{"formula": "SnBaCO", "sg": "No. 156", "xc": "PBEsol", "volume of the unit cell [Å³]": 81.54, "number of formula units Z": 1}
{"formula": "intermetallic Nb2Fe3Ir", "sg": "No. 166", "xc": "r2SCAN", "cell volume V (hexagonal axes) [Å³]": 258.1, "number of formula units Z": 3}
{"formula": "tantalum zirconium selenide TaZrSe4", "sg": "No. 164", "xc": "PBE+D3(BJ)", "volume of the conventional unit cell [Å³]": 273.0, "number of atoms in the cell": 12}
{"formula": "O", "sg": "C2/m", "xc": "r²SCAN+D4", "unit cell volume [Å³]": 186.7, "number of atoms in the cell": 16, "volume per atom [Å³]": 11.67}